[r2SCAN+rVV10] orthorhombic scandium gallium sulfide (Sc4GaS6) in #63: unit cell volume = 873.4 Å³, number of atoms in the cell = 44
[HSE03] monoclinic Ag-Zn compound Ag5Zn3 in #10: cell volume V (Z = 1) = 132.7 Å³
[r2SCAN] Na3TaO4 in C2/m: volume of the unit cell = 457.0 Å³, number of formula units Z = 4
[PBE] Fe8Co7Ni in P4/mmm: unit cell volume = 184.3 Å³, number of formula units Z = 1
[r2SCAN] Heusler AuCuZn2 in Fm-3m: cell volume (Z = 4) = 226.2 Å³, volume per atom = 14.14 Å³
[MACE-MPA-0 (machine-learned potential)] trigonal Ni-Ag-Cu-Pd compound Ni3Ag2Cu3Pd4 in #156: volume of the conventional unit cell (12 atoms) = 168.7 Å³
[revPBE+D3] hcp hafnium in #194: volume of the conventional unit cell = 43.50 Å³, number of atoms in the cell = 2
[GFN1-xTB (tight binding)] orthorhombic Ga4P2AsSb in #25: volume of the conventional unit cell = 194.3 Å³, number of formula units Z = 1
[SevenNet-l3i5 (machine-learned potential)] tetragonal strontium titanium tin oxide (Sr2TiSnO6) in #87: volume of the conventional unit cell (Z = 2) = 259.8 Å³
[B3PW91] NaZnF3 in R3c: unit-cell volume (hexagonal axes) = 371.6 Å³, number of formula units Z = 6
[PET-MAD-S 1.6+D3(BJ) (machine-learned potential)] rhombohedral Mg7S4Se3 in #160: conventional cell volume (hexagonal axes) = 1001 Å³, number of formula units Z = 3
[PBEsol] trigonal Mg4GeSnO8 in #156: cell volume V = 161.6 Å³, number of formula units Z = 1, volume per atom = 11.54 Å³
[r2SCAN+rVV10] tetragonal barium magnesium bismuth nitride (Ba2MgBiN) in #123: cell volume V (Z = 1) = 142.2 Å³, volume per atom = 28.44 Å³
[LDA] tetragonal Ti2MoCN2 in #139: conventional cell volume (Z = 2) = 113.0 Å³, volume per atom = 9.420 Å³
[PET-OMat-S (machine-learned potential)] cubic rubidium hexafluorotantalate in #225: cell volume V (Z = 4) = 858.0 Å³
[MACE-MPA-0 (machine-learned potential)] monoclinic Hf-Nb compound HfNb in #12: volume of the conventional unit cell = 242.1 Å³, number of formula units Z = 6